1. La2Au3Si3 (Pmmn): DFT (r2SCAN) N(E_F) 0.39 per eV per atom